Computed values

RbTb(SeO4)2 [P-3]; r²SCAN; Rb-site Vzz 2.79 ×10²¹ V/m²; rubidium electric field gradient (EFG) asymmetry parameter 0.00; abs(CQ) for Rb 9.01 MHz; Rb NQR frequency ν_NQR (highest line) 4.50 MHz; Se-site Vzz -6.70 ×10²¹ V/m²; selenium electric field gradient (EFG) asymmetry parameter 0.00
orthorhombic Cd1 Mg3 O4 [Pmn2₁, No. 31]; r²SCAN; single-axis rms displacement u_rms (Mg, 0 K) 0.050 Å; single-axis rms displacement u_rms (Cd, 0 K) 0.039 Å; single-axis rms displacement u_rms (O, 0 K) 0.055 Å
rhombohedral Au3 In1 Pd3 [R-3m, No. 166]; r²SCAN; mean imaginary part of the interband dielectric function from 800 to 2500 nm 44
rhombohedral C2 Si2 Sn1 [R3m, No. 160]; HSE06; theoretical band gap 0.00 eV
trigonal B4 In2 N5 P1 [P3m1, No. 156]; rVV10 (remark: doubtful); D(E) averaged from about 0.4 eV below to about 0.4 eV above EF 0.243 states/eV per atom
olivine NaYGeO₄, absolute temperature 300 K; r²SCAN; phonon frequency below which 50% of the heat is carried 61 cm-1; phonon frequency below which 90% of the heat is carried 148 cm-1
BaTi2AlO6 [Cm], +2% uniaxial strain along [001], other dimensions held; HSE06; net spin moment 0.10 Bohr magnetons per atom
rhombohedral Au1 Ir1 Se2 [R-3m, No. 166]; r²SCAN+SOC (remark: The undoped crystal's own electrons and holes change the coefficient by 10 μV/K or more up to 10¹⁸ per cm³ at 600 K and up to 10¹⁹ at 900 K, and the second set's often at heavier doping and lower temperature too. Those values, of which some even have their sign reversed, hang on the gap, and on giving electrons and holes the same relaxation time. r2SCAN usually makes a gap too narrow. HSE06 gives these bands a gap of 1.40 eV); Seebeck coefficient Sa of the undoped material at 600 K -462 μV K⁻¹; Seebeck coefficient Sa of the undoped material at 900 K -332 μV K⁻¹; Seebeck coefficient Sc of the undoped material at 600 K -284 μV K⁻¹; Seebeck coefficient Sc of the undoped material at 900 K -219 μV K⁻¹
tetragonal Cu1 Eu1 Gd1 O4 [I4mm, No. 107]; r²SCAN; effective mass of electrons in the (001) plane 0.58 m0
C19H16F4O [P-1]; r²SCAN+rVV10; me* 7.40 m0
4H-stannic selenide; r²SCAN and r²SCAN+rVV10; static k value 16.3; vs observed: SnSe2 (P-3m1): static permittivity = 23.2 (in the basal plane, infrared reflectivity)
Ti6ZnSn [P-6m2]; r²SCAN; R at λ = 450 nm 52 %; R at λ = 550 nm 55 %; R at λ = 633 nm 58 %; R at λ = 650 nm 57 %
CsF3 [R-3m]; r²SCAN shifted to the HSE06 gap; theoretical optical absorption onset relative to Eg 0.17 eV; absorption threshold for vertical transitions at α = 10 μm⁻¹ 4.39 eV; optical absorption coefficient for vertical transitions at a wavelength of 589 nm 0.00 per μm; ideal solar conversion efficiency of a 0.5 micron thick PV cell without phonon-assisted absorption 0.0 %
monoclinic ammonium trifluoroberyllate [P2₁/c, No. 14], free holes; HSE06+SOC (remark: The holes are so heavy that they may hop rather than move in bands, which the calculation assumes); Seebeck coefficient (1e+18 cm⁻³ doping, 300 K) 804 μV K⁻¹; Seebeck coefficient (1e+19 cm⁻³ doping, 300 K) 606 μV K⁻¹; Seebeck coefficient (1e+20 cm⁻³ doping, 300 K) 407 μV K⁻¹; Seebeck coefficient (1e+21 cm⁻³ doping, 300 K) 208 μV K⁻¹
F-43m CuI(110) on P-4m2 InGaAs2(100) [zincblende (110)]; HSE06 (remark: not checked against measurements); valence-band offset (CuI minus InGaAs₂) -0.24 eV; conduction-band offset (CuI minus InGaAs₂) 1.72 eV
monoclinic Ca5 N6 Si2 [C2/m, No. 12], absolute temperature 600 K; r²SCAN; phonon thermal conductivity in the a direction inside one 100 nm grain 1.6 W/(m K); intragrain lattice thermal conductivity along b for a grain size of 100 nm 1.3 W/(m K); lattice thermal conductivity along the c axis within a single 100 nm grain 1.4 W/(m K)
tetragonal B2 Fe1 Hf2 [P4/mbm, No. 127]; r²SCAN; number of electrons in occupied 5d states per Hf atom 3.0; occupied Hf 5d band centre relative to EF -2.86 eV; number of electrons in occupied 3d states per Fe atom 6.8; occupied Fe 3d band centre relative to EF -1.74 eV; number of electrons in occupied 2p states per B atom 2.6; occupied B 2p band centre relative to EF -3.16 eV
trigonal C1 Ge5 Si2 [P3m1, No. 156], uniaxially strained by +0.75% along [11-20]; HSE06; V/N 19.4 Å³/atom
cubic Be5 Pt1 [F-43m, No. 216], conduction-band electrons; HSE06+SOC; Seebeck coefficient (1e+18 cm⁻³ doping, 600 K) 146 μV K⁻¹; Seebeck coefficient (1e+19 cm⁻³ doping, 600 K) -104 μV K⁻¹; Seebeck coefficient (1e+20 cm⁻³ doping, 600 K) -292 μV K⁻¹; Seebeck coefficient (1e+21 cm⁻³ doping, 600 K) -131 μV K⁻¹
triclinic C₁₇H₁₃F₄NOS [P-1, No. 2]; HSE06; theoretical direct band gap 3.89 eV; theoretical Eg (with SOC) 3.83 eV
monoclinic C₆H₆S₄ [P2₁, No. 4]; LDA; theoretical band gap 1.17 eV
film of PdRh on amorphous ZrO₂; r²SCAN (remark: a learned potential made the glass; this method failed a lab check: effective work function on HfO₂); effective metal work function 4.85 eV
amorphous Hf54Ti33La13 oxide; r²SCAN+rVV10 (remark: a learned potential made the glass); density ρ 7.367 g/cc; Young's modulus 127.268 GPa; average number of nearest neighbors per cation 6.345; bond length averaged over all bonds 2.126 Å; energy of formation ΔEf -3.617 eV/atom
hexagonal Mo1 P4 Rb6 [P6₃mc, No. 186]; r²SCAN+rVV10; electron density-of-states effective mass 3.0 m0; electron effective density of states (Nc) at 300 K 1.3e+20 cm⁻³; energy separation between the two lowest conduction bands 0.28 eV; hole mass 1.9 m0; DOS effective mass m*_DOS (holes) 1.8 m0; effective valence band density of states (300 K) 6.3e+19 cm⁻³
BiNiSc2O6 [R3]; r²SCAN+U; effective mass of electrons in the (001) plane 3.5 m0; electron effective mass along [001] 1.5 m0
monoclinic Cr2 Na2 S6 Sb1 [C2/m, No. 12]; r²SCAN shifted to the HSE06 gap; theoretical optical absorption onset relative to Eg 1.68 eV; absorption threshold for vertical transitions at α = 10 μm⁻¹ 2.45 eV; optical absorption coefficient for vertical transitions at a wavelength of 589 nm 0.00 per μm; ideal solar conversion efficiency of a 0.5 micron thick PV cell without phonon-assisted absorption 2.6 %
rhombohedral manganic fluoride [R-3c, No. 167], lattice parameters set to CoF₃ values; r²SCAN+rVV10; net spin moment 1.00 Bohr magnetons per atom
orthorhombic Cu2 Hg1 O4 Si1 [Pmn2₁, No. 31], uniaxially strained by -1.5% along [010]; optB88-vdW; V/N 12.2 Å³/atom
orthorhombic Al5 As1 P4 [Imm2, No. 44]; HSEsol; theoretical band gap 2.04 eV
monoclinic Mo1 Ni2 Pt2 [C2/m, No. 12]; r²SCAN; ωp 3.75 eV; Fermi velocity vF (rms) 3.05 ×10⁵ m/s; resistivity–mean free path product (ρλ) 12.0 ×10⁻¹⁶ Ω m²; lowest plasma frequency ωp 3.13 eV; ωp,max 4.14 eV; resistivity × MFP along the best axis 9.96 ×10⁻¹⁶ Ω m²
tetragonal Co1 Mn8 [I4/mmm, No. 139]; PBEsol+DMFT at 600 K with a fixed double counting, paramagnetic; energy gap from paramagnetic DMFT 0.0 eV; largest DMFT instantaneous local moment m_inst along the spin quantisation axis 3.60 Bohr magnetons; largest long-lived local moment along one axis in paramagnetic DMFT 3.40 Bohr magnetons
amorphous boron silicon titanium oxide (Si/(B+Si+Ti) = 0.4, Ti/(B+Si+Ti) = 0.19); r²SCAN+rVV10 (remark: a learned potential made the glass); mean Born effective charge of boron 2.39 e; mean Born effective charge of oxygen -1.73 e; mean Born effective charge of silicon 3.48 e; mean Born effective charge of titanium 3.92 e